First-principles data

Crystal	Symmetry	Theory	Result
LaSeF	P63/mmc	r2SCAN	unit cell volume 127.3 Å³; number of formula units Z 2
B8 beryllium telluride	-	r2SCAN	unit cell volume 77.64 Å³; number of atoms in the cell 4
Be2MgAs2	P-3m1, No. 164	r2SCAN+D4	unit cell volume (5 atoms) 78.43 Å³
CaMnTc2O6	P42/nmc	r2SCAN+U	unit cell volume (40 atoms) 448.8 Å³
NaK2As	F-43m, No. 216	r2SCAN	unit cell volume (Z = 4) 457.6 Å³
ZnSnF6 (zinc hexafluorostannate)	Fm-3m, No. 225	PBEsol+D3(BJ)-ATM	unit cell volume 502.4 Å³; number of formula units Z 4
Li2PbTeO6	R3	r2SCAN	unit cell volume (hexagonal axes) 327.6 Å³; number of formula units Z 3; volume per atom 10.92 Å³
Zn20Fe2Zr	Fd-3m, No. 227	PBEsol	unit cell volume (184 atoms) 2550 Å³
cubic perovskite CaNbO3	Pm-3m	optB88-vdW	unit cell volume (5 atoms) 64.42 Å³
CoTiSi	P-62m, No. 189	PET-OMat-S (machine-learned potential)	unit cell volume 116.7 Å³; number of atoms in the cell 9
Pd9CoMn2	P4/mmm, No. 123	BEEF-vdW	unit cell volume 183.8 Å³; number of atoms in the cell 12
Pb5NiHo	P2/m, No. 10	r2SCAN	unit cell volume (Z = 6) 1156 Å³
MnGa2I8	C2/m	r2SCAN+U+rVV10	unit cell volume 858.2 Å³; number of atoms in the cell 22
BiBaNa	Pnma, No. 62	r2SCAN+rVV10	unit cell volume 433.1 Å³; number of formula units Z 4
IrCoRu2Mo2Si6	Fmm2, No. 42	PET-OMAD-S (machine-learned potential)	unit cell volume 717.8 Å³; number of formula units Z 4; volume per atom 14.95 Å³
Zn12CuHf3	P4/mmm, No. 123	r2SCAN	unit cell volume (Z = 1) 244.0 Å³; volume per atom 15.25 Å³